{"formula": "CaP2", "sg": "No. 14", "xc": "r2SCAN", "shear modulus G [GPa]": 27.0, "Young modulus [GPa]": 64.8, "transverse contraction ratio": 0.20, "density [g/cm3]": 2.56, "inverse volume compressibility [GPa]": 33.3, "universal anisotropy": 0.54}
{"formula": "AlCoHfRu", "sg": "No. 216", "xc": "r2SCAN", "shear modulus G [GPa]": 120, "Young modulus [GPa]": 300, "transverse contraction ratio": 0.25, "density [g/cm3]": 10.6, "inverse volume compressibility [GPa]": 204, "universal anisotropy": 0.01}
{"formula": "Si2Y3", "sg": "No. 127", "xc": "r2SCAN", "shear modulus G [GPa]": 57.0, "Young modulus [GPa]": 138, "transverse contraction ratio": 0.21, "density [g/cm3]": 4.49, "inverse volume compressibility [GPa]": 78.9, "universal anisotropy": 0.12}
{"formula": "Cu2Si3Zr2", "sg": "No. 63", "xc": "r2SCAN", "shear modulus G [GPa]": 76.8, "Young modulus [GPa]": 197, "transverse contraction ratio": 0.29, "density [g/cm3]": 6.14, "inverse volume compressibility [GPa]": 153, "universal anisotropy": 0.58}
{"formula": "GeNiPt", "sg": "No. 129", "xc": "r2SCAN", "shear modulus G [GPa]": 44.4, "Young modulus [GPa]": 124, "transverse contraction ratio": 0.40, "density [g/cm3]": 13.3, "inverse volume compressibility [GPa]": 202, "universal anisotropy": 1.1}
{"formula": "alpha-Cl3Gd2N", "xc": "r2SCAN", "shear modulus G [GPa]": 27.5, "Young modulus [GPa]": 72.0, "transverse contraction ratio": 0.31, "density [g/cm3]": 5.34, "inverse volume compressibility [GPa]": 63.2, "universal anisotropy": 1.1}
{"formula": "Al9Cu2Sr3", "sg": "No. 71", "xc": "r2SCAN", "shear modulus G [GPa]": 43.2, "Young modulus [GPa]": 104, "transverse contraction ratio": 0.21, "density [g/cm3]": 3.61, "inverse volume compressibility [GPa]": 58.2, "universal anisotropy": 0.44}
{"formula": "AlCoFeRu", "sg": "No. 216", "xc": "r2SCAN", "shear modulus G [GPa]": 100, "Young modulus [GPa]": 259, "transverse contraction ratio": 0.29, "density [g/cm3]": 8.13, "inverse volume compressibility [GPa]": 206, "universal anisotropy": 0.91}
{"formula": "C26H22Ag2F14O4S2", "sg": "P-1", "xc": "r²SCAN+rVV10", "shear modulus G [GPa]": 5.4, "Young modulus [GPa]": 14.3, "transverse contraction ratio": 0.32, "density [g/cm3]": 2.12, "inverse volume compressibility [GPa]": 12.7, "universal anisotropy": 3.2}
{"formula": "LaSc7", "sg": "Fm-3m", "xc": "r2SCAN", "shear modulus G [GPa]": 27.0, "Young modulus [GPa]": 68.0, "transverse contraction ratio": 0.26, "density [g/cm3]": 3.59, "inverse volume compressibility [GPa]": 47.4, "universal anisotropy": 1.8}
{"formula": "ZrCo2Si2", "sg": "I4/mmm", "xc": "r2SCAN", "shear modulus G [GPa]": 125, "Young modulus [GPa]": 310}
{"formula": "GeS4Zn2", "sg": "No. 82", "xc": "r2SCAN", "shear modulus G [GPa]": 31, "Young modulus [GPa]": 77}